Computed values

HSE06 run on BaPdSn2 in Cmcm finished: cell volume V = 446.1 Å³, number of atoms in the cell = 16, volume per atom = 27.88 Å³
MACE-MPA-0 (machine-learned potential) run on CrCo8 in I4/mmm finished: volume of the unit cell = 195.3 Å³, number of formula units Z = 2, volume per atom = 10.85 Å³
PBE+U run on Ag2CoP2O7 in C2/c finished: cell volume V = 701.3 Å³, number of formula units Z = 4
r²SCAN run on γ-Nb4N3 finished: unit cell volume = 166.5 Å³, number of atoms in the cell = 14, volume per atom = 11.89 Å³
PBE run on KF in Fm-3m finished: volume of the unit cell = 159.3 Å³, number of atoms in the cell = 8, volume per atom = 19.92 Å³
PBEsol run on Hf2Ti4NiSb in Pm finished: volume of the conventional unit cell = 136.7 Å³, number of atoms in the cell = 8, volume per atom = 17.09 Å³
r2SCAN+rVV10 run on TlInO2Cl2 in P21/m finished: unit cell volume = 241.7 Å³, number of atoms in the cell = 12
r²SCAN run on Ga2IrO5 in R-3m finished: volume of the conventional unit cell (hexagonal axes, 24 atoms) = 307.2 Å³, volume per atom = 12.80 Å³
r2SCAN+D4 run on C6H8N2O4 in P21/c finished: unit cell volume (40 atoms) = 389.3 Å³, volume per atom = 9.732 Å³
SevenNet-0 (machine-learned potential) run on Sc2Ga2P2SbAs in Pmm2 (remark: doubtful: it relaxed to a cell whose proportions differ from the given one's by over 8%) finished: conventional cell volume = 208.4 Å³, number of formula units Z = 1, volume per atom = 26.05 Å³
r²SCAN run on Ba2CaSe3 in P-3m1 finished: unit cell volume = 198.0 Å³, number of atoms in the cell = 6
PBE run on double perovskite Ca2ScSbO6 finished: volume of the conventional unit cell = 250.2 Å³, number of formula units Z = 2
r²SCAN run on La2WO5 in I4/m finished: cell volume V = 489.6 Å³, number of formula units Z = 4
PET-OMat-S (machine-learned potential) run on PtZnPb2O6 in R3 finished: unit cell volume (hexagonal axes) = 403.9 Å³, number of formula units Z = 3
PBE run on Si4GeC3 in P-43m finished: unit-cell volume = 102.9 Å³, number of atoms in the cell = 8, volume per atom = 12.86 Å³
MS-B86bl run on HfPt2 in I4/mmm finished: unit-cell volume = 101.1 Å³, number of formula units Z = 2
BEEF-vdW run on La4Pt3Au in Pmm2 finished: unit cell volume = 213.9 Å³, number of formula units Z = 1
PBEsol run on MoRe2B4 in Immm finished: unit cell volume = 131.4 Å³, number of formula units Z = 2, volume per atom = 9.388 Å³
r2SCAN+rVV10 run on C12H13BF2O4 in P-1 finished: volume of the unit cell = 576.6 Å³, number of formula units Z = 2
r²SCAN run on NbCu in P63/mmc finished: unit cell volume = 65.87 Å³, number of atoms in the cell = 4
r2SCAN+D3(BJ) run on Sb2AsS2 in C2/m finished: volume of the conventional unit cell (Z = 4) = 488.8 Å³
r²SCAN run on V5Mo7 in C2/m finished: unit-cell volume (Z = 2) = 349.4 Å³
LDA run on AlNbO4 in F-43m finished: cell volume (24 atoms) = 551.1 Å³
r2SCAN+rVV10 run on boron thiophosphate in I-4 finished: conventional cell volume (12 atoms) = 224.3 Å³
LAK run on CaCoAlSi2 in I-4m2 finished: cell volume (10 atoms) = 163.4 Å³, volume per atom = 16.34 Å³
r²SCAN run on In8N5P3 in P3m1 finished: conventional cell volume = 303.8 Å³, number of atoms in the cell = 16
PBEsol run on Tl2ZrBr6 in C2/m finished: conventional cell volume (18 atoms) = 570.4 Å³, volume per atom = 31.69 Å³
r²SCAN run on MgNi3B2 in P6222 finished: cell volume = 176.6 Å³, number of atoms in the cell = 18
r²SCAN run on NiIr7N16 in P1 finished: volume of the unit cell (Z = 1) = 217.0 Å³
PET-OMat-S (machine-learned potential) run on Mg2Cd3ZnS6 in P2/m finished: conventional cell volume (12 atoms) = 238.8 Å³, volume per atom = 19.90 Å³
r²SCAN run on Hf2Ta3Ge3C in P63/mcm finished: conventional cell volume (Z = 2) = 283.5 Å³
r²SCAN run on SrIr in P63/mmc finished: unit cell volume (Z = 2) = 109.9 Å³, volume per atom = 27.47 Å³